Computed values

Crystal, Space group, Method, N(EF) [per eV per atom]
Al₅Rh, I4/mcm, DFT-r2SCAN, 0.29
LaCuAl4Ge2, R-3m, DFT-r2SCAN, 0.18
Fe3CoP2, Pmc21, DFT-r2SCAN, 0.18
Nb8W2Mo, C2/m, DFT-r2SCAN, 0.93
Y3Mg3Rh2Pt, P-62m, DFT-r2SCAN, 0.65
CrFe5Pt6, Cmmm, DFT-r2SCAN, 0.63
Au5In, Cmmm, DFT-r2SCAN, 0.29
Pt₂Rh₃Mo₄, C2/m, DFT-r2SCAN, 0.70
Fe₂SbAs₃, Pm, DFT-r2SCAN, 0.21
Sn₄Mn₆ZrGe₂, P6/mmm, DFT-r2SCAN, 0.80
Zn₄FeSc, F-43m, DFT-r2SCAN, 0.42
Sn₂Th, Cmcm, DFT-r2SCAN, 0.35
CrIn₄Cl₇, C2/m, r2SCAN+U+rVV10, 0.25
PdRhSrGe₂, I-4m2, DFT-r2SCAN, 0.61
CoMgLa₃, C2/m, DFT-r2SCAN, 1.03
IrVTaTi, F-43m, DFT-r2SCAN, 0.59
NdRhIn, P-62m, DFT-r2SCAN, 0.71
NiCa₂O₄, I4/mmm, r2SCAN+U, 0.47
NiCu, P63/mmc, DFT-r2SCAN, 0.58
AuTi3N2, P63/mmc, DFT-r2SCAN, 0.64
AlAgZr₂, Pmmm, DFT-r2SCAN, 0.78
HfNi15Zn4, P4/mmm, DFT-r2SCAN, 0.61
CaPd3Al, Cm, DFT-r2SCAN, 0.27
ScMgCu4Sn2, P4/mmm, DFT-r2SCAN, 0.25